First-principles data

GaScO3 (R3m, rhombohedral) by DFT (LDA) → cell volume (hexagonal axes, Z = 3) 167.5 Å³
PtAl4 (Ccce, orthorhombic) by DFT-PBEsol → cell volume V 348.3 Å³, number of atoms in the cell 20
B11 ZrAg (P4/nmm, tetragonal) by optB88-vdW → cell volume 80.44 Å³, number of atoms in the cell 4
LaCo2Ga2 (P4/nmm, tetragonal) by DFT-PBE → unit cell volume (10 atoms) 173.9 Å³
α-WP2 by DFT-PBEsol → volume of the unit cell 173.5 Å³, number of formula units Z 4
YSc4GaN6 (P4mm, tetragonal) by PET-MAD-S 1.6 (machine-learned potential) → volume of the unit cell (12 atoms) 140.9 Å³
Mg2Ni3In (R-3m) by PET-OMat-S (machine-learned potential) → unit-cell volume (hexagonal axes, Z = 3) 277.1 Å³, volume per atom 15.40 Å³
LuAl3O6 (C2/c, monoclinic) by DFT-r2SCAN → cell volume 419.2 Å³, number of atoms in the cell 40
Fe8CuNi3 (P-3m1, trigonal) by EAM (force field) → unit cell volume (Z = 1) 138.4 Å³
GeSiO4 (Pnc2, orthorhombic) by AM05 → unit-cell volume 101.5 Å³, number of atoms in the cell 12
VHfTaTe6 (P3m1, trigonal) by PBE+D3(BJ) → unit cell volume 232.2 Å³, number of atoms in the cell 9, volume per atom 25.80 Å³
Ga4NAs3 (I-42m, tetragonal) by DFT-PBE → unit cell volume 321.2 Å³, number of atoms in the cell 16, volume per atom 20.08 Å³
LaCo2Ge2 (I4/mmm, tetragonal) by rev-vdW-DF2 → cell volume V 172.7 Å³, number of formula units Z 2, volume per atom 17.27 Å³
K2NiS2 (Immm, orthorhombic) by DFT-r2SCAN → volume of the conventional unit cell 226.4 Å³, number of atoms in the cell 10
Ac6O5I6 (Pmm2, orthorhombic) by r²SCAN+rVV10 → cell volume V (17 atoms) 501.8 Å³
GaSb by DFT-r2SCAN → cell volume 231.0 Å³, number of atoms in the cell 8, volume per atom 28.87 Å³
Rb2HgSiTe4 (I-42m) by DFT-HSE06 → cell volume V (Z = 2) 582.6 Å³
PtS2 (P-3m1) by HSE06+D3 → unit-cell volume 51.15 Å³, number of atoms in the cell 3
Gd2Cu2AlGa5 (Amm2, orthorhombic) by PET-OMat-S (machine-learned potential) → unit cell volume 368.9 Å³, number of formula units Z 2
La2Ag3Al5 (P-4m2, tetragonal) by DFT-r2SCAN → cell volume V (10 atoms) 215.6 Å³
2H-WTe2 by r²SCAN+rVV10 → cell volume 158.8 Å³, number of formula units Z 2
Li2GaAlGe2 (R3m, rhombohedral) by DFT-PBE → cell volume (hexagonal axes) 330.5 Å³, number of formula units Z 3
YTi15O24 (Cm, monoclinic) by r²SCAN+U → cell volume (Z = 2) 924.0 Å³, volume per atom 11.55 Å³
TiMo4 (C2/m, monoclinic) by DFT-PBEsol → unit cell volume 153.0 Å³, number of formula units Z 2